Computed values

r²SCAN+rVV10 run on NaTaF4 in P21/c, monoclinic finished: unit cell volume = 163.9 Å³, number of formula units Z = 2
r2SCAN run on Ra2ScNbO6 in Pma2, orthorhombic finished: unit cell volume = 295.0 Å³, number of formula units Z = 2
MS-PBEl run on AgNi2InSb in P3m1, trigonal finished: unit cell volume (5 atoms) = 84.45 Å³
PET-OMat-S (machine-learned potential) run on Cs4BeBi2 in R-3m, rhombohedral finished: unit cell volume (hexagonal axes, Z = 3) = 1143 Å³
PBEsol run on Ti3Ir2AgGaAl2 in Amm2, orthorhombic finished: unit cell volume (18 atoms) = 273.4 Å³
optB88-vdW run on HfTe in I41md finished: unit cell volume (8 atoms) = 193.0 Å³
PBEsol run on MgNiFe4O8 in R3m, rhombohedral (remark: not the ground state; doubtful: the cell isn't fully relaxed) finished: unit cell volume (hexagonal axes, 42 atoms) = 399.9 Å³, volume per atom = 9.522 Å³
r2SCAN run on InAl4PSb4 in R3m, rhombohedral finished: unit cell volume (hexagonal axes) = 860.0 Å³, number of formula units Z = 3
r²SCAN+rVV10 run on MgRu2Sb in Fm-3m finished: unit cell volume (16 atoms) = 242.2 Å³
PBE run on YSc2N3 in Cmcm finished: unit cell volume = 303.5 Å³, number of atoms in the cell = 24
LDA run on Ge2P2Te5 in P-3m1 finished: unit cell volume = 227.0 Å³, number of formula units Z = 1
r²SCAN+rVV10 run on TlHgPF6 in Cm, monoclinic finished: unit cell volume (Z = 2) = 290.0 Å³, volume per atom = 16.11 Å³
PET-MAD-S 1.6 (machine-learned potential) run on InGa3As4 in P-4m2, tetragonal finished: unit cell volume (8 atoms) = 193.5 Å³, volume per atom = 24.18 Å³
GAM run on In2Ga2As3Sb in P3m1, trigonal finished: unit cell volume = 237.8 Å³, number of formula units Z = 1
r2SCAN run on Ca2Cu2ZnSi3 in Amm2, orthorhombic finished: unit cell volume = 285.9 Å³, number of formula units Z = 2
r2SCAN run on Pd4ZnIn3 in P4/mmm, tetragonal finished: unit cell volume (Z = 1) = 132.6 Å³